First-principles data

rhombohedral Cu3NbSeS3 [R3m, #160] / r2SCAN (remark: signs depend on the cell's orientation) / Pockels coefficient (r33): -0.76 pm/V / Pockels coefficient (r13): 0.71 pm/V / Pockels coefficient (r51): 0.64 pm/V / Pockels coefficient (r22): 0.45 pm/V
BaSrAl4O8 [Imm2] / r2SCAN (remark: signs depend on the cell's orientation) / Pockels coefficient (r42): -0.75 pm/V / Pockels coefficient (r51): -0.72 pm/V / Pockels coefficient (r13): -0.64 pm/V / Pockels coefficient (r23): -0.24 pm/V / Pockels coefficient (r33): -0.15 pm/V
Ca2Si5N8 [Cc] / r2SCAN (remark: signs depend on the cell's orientation) / Pockels coefficient (r13): -0.58 pm/V / Pockels coefficient (r23): -0.46 pm/V / Pockels coefficient (r33): -0.41 pm/V / Pockels coefficient (r42): -0.23 pm/V / Pockels coefficient (r62): 0.18 pm/V / Pockels coefficient (r11): -0.16 pm/V
hexagonal Ba3Sb2P [P-62m, #189] / r2SCAN and r2SCAN+rVV10 (remark: signs depend on the cell's orientation) / Pockels coefficient (r11): 1.75 pm/V
B2S2O9 [C2] / r2SCAN and r2SCAN+rVV10 (remark: signs depend on the cell's orientation) / Pockels coefficient (r32): 0.85 pm/V / Pockels coefficient (r61): -0.63 pm/V / Pockels coefficient (r43): 0.61 pm/V / Pockels coefficient (r12): -0.54 pm/V / Pockels coefficient (r41): -0.35 pm/V / Pockels coefficient (r22): -0.30 pm/V
tetragonal SrLa2Te4 [I-42d, #122] / r2SCAN and r2SCAN+rVV10 (remark: signs depend on the cell's orientation) / Pockels coefficient (r41): -1.10 pm/V / Pockels coefficient (r63): -0.49 pm/V
InGa3N4 [P-43m] / r2SCAN (remark: signs depend on the cell's orientation) / Pockels coefficient (r41): 0.81 pm/V
stannite copper zinc silicon sulfide / r2SCAN (remark: signs depend on the cell's orientation) / Pockels coefficient (r41): 0.83 pm/V / Pockels coefficient (r63): 0.36 pm/V
hexagonal BaYSi4N7 [P63mc, #186] / r2SCAN (remark: signs depend on the cell's orientation) / Pockels coefficient (r33): 1.34 pm/V / Pockels coefficient (r13): -0.56 pm/V / Pockels coefficient (r51): -0.41 pm/V
trigonal potassium nickel(IV) periodate [P312, #149] / r2SCAN (remark: signs depend on the cell's orientation) / Pockels coefficient (r22): -0.81 pm/V / Pockels coefficient (r41): -0.11 pm/V
triclinic RuSi4P4 [P1, #1] / r2SCAN (remark: signs depend on the cell's orientation) / Pockels coefficient (r41): 0.21 pm/V / Pockels coefficient (r63): 0.19 pm/V / Pockels coefficient (r21): 0.17 pm/V / Pockels coefficient (r53): -0.17 pm/V / Pockels coefficient (r52): 0.16 pm/V / Pockels coefficient (r42): 0.14 pm/V
monoclinic Ga3AsTe2Se [Cm, #8] / r2SCAN and r2SCAN+rVV10 (remark: signs depend on the cell's orientation) / Pockels coefficient (r11): -1.65 pm/V / Pockels coefficient (r33): -1.39 pm/V / Pockels coefficient (r13): -0.65 pm/V / Pockels coefficient (r51): -0.64 pm/V
monoclinic Al10Si2O19 [Pm, #6] / r2SCAN (remark: signs depend on the cell's orientation) / Pockels coefficient (r33): -0.78 pm/V / Pockels coefficient (r42): 0.24 pm/V / Pockels coefficient (r53): 0.22 pm/V / Pockels coefficient (r31): 0.19 pm/V / Pockels coefficient (r13): -0.16 pm/V / Pockels coefficient (r62): -0.10 pm/V
monoclinic YAlSe3 [Pm, #6] / r2SCAN and r2SCAN+rVV10 (remark: signs depend on the cell's orientation) / Pockels coefficient (r11): -3.12 pm/V / Pockels coefficient (r31): 2.82 pm/V / Pockels coefficient (r21): -2.44 pm/V / Pockels coefficient (r13): 1.48 pm/V / Pockels coefficient (r51): 1.25 pm/V / Pockels coefficient (r33): -1.24 pm/V
swedenborgite NaBe4SbO7 / r2SCAN (remark: signs depend on the cell's orientation) / Pockels coefficient (r33): 1.10 pm/V / Pockels coefficient (r13): -0.46 pm/V / Pockels coefficient (r51): -0.45 pm/V
Ba5Bi2O10 [Cc] / r2SCAN (remark: signs depend on the cell's orientation) / Pockels coefficient (r42): 3.09 pm/V / Pockels coefficient (r51): -2.73 pm/V / Pockels coefficient (r53): 2.72 pm/V / Pockels coefficient (r31): 2.63 pm/V / Pockels coefficient (r11): -2.53 pm/V / Pockels coefficient (r62): -2.20 pm/V
triclinic BaAlSi5O2N7 [P1, #1] / r2SCAN (remark: signs depend on the cell's orientation) / Pockels coefficient (r63): 0.29 pm/V / Pockels coefficient (r52): 0.26 pm/V / Pockels coefficient (r31): 0.23 pm/V / Pockels coefficient (r32): -0.12 pm/V / Pockels coefficient (r43): -0.09 pm/V / Pockels coefficient (r42): -0.02 pm/V
monoclinic KBiP2Se6 [P21, #4] / r2SCAN and r2SCAN+rVV10 (remark: signs depend on the cell's orientation) / Pockels coefficient (r32): 0.37 pm/V / Pockels coefficient (r63): 0.23 pm/V
Na2ZnSiO4 [Pc] / r2SCAN (remark: signs depend on the cell's orientation) / Pockels coefficient (r53): 0.37 pm/V / Pockels coefficient (r62): 0.28 pm/V / Pockels coefficient (r21): 0.18 pm/V / Pockels coefficient (r33): -0.02 pm/V
orthorhombic La5Y3O12 [I212121, #24] / r2SCAN (remark: signs depend on the cell's orientation) / Pockels coefficient (r41): 0.45 pm/V / Pockels coefficient (r52): 0.34 pm/V / Pockels coefficient (r63): 0.24 pm/V
monoclinic Ca2TiO(PO4)2 [Cc, #9] / r2SCAN (remark: signs depend on the cell's orientation) / Pockels coefficient (r23): -5.71 pm/V / Pockels coefficient (r21): -3.38 pm/V / Pockels coefficient (r42): -1.52 pm/V / Pockels coefficient (r62): -1.11 pm/V
TeO2 [Ima2] / r2SCAN (remark: signs depend on the cell's orientation) / Pockels coefficient (r51): 4.96 pm/V / Pockels coefficient (r33): 2.01 pm/V / Pockels coefficient (r23): -1.55 pm/V / Pockels coefficient (r13): 1.01 pm/V / Pockels coefficient (r42): -0.58 pm/V
monoclinic PZT 50/50 [Cm, #8] / r2SCAN (remark: signs depend on the cell's orientation) / Pockels coefficient (r53): 25.2 pm/V / Pockels coefficient (r33): -11.9 pm/V / Pockels coefficient (r11): 9.92 pm/V / Pockels coefficient (r23): -7.78 pm/V / Pockels coefficient (r13): 5.15 pm/V / Pockels coefficient (r31): 4.69 pm/V
orthorhombic Mg2AsN3 [Cmc21, #36] / r2SCAN (remark: signs depend on the cell's orientation) / Pockels coefficient (r33): 1.56 pm/V / Pockels coefficient (r51): 0.13 pm/V / Pockels coefficient (r42): 0.13 pm/V / Pockels coefficient (r13): 0.12 pm/V / Pockels coefficient (r23): 0.00 pm/V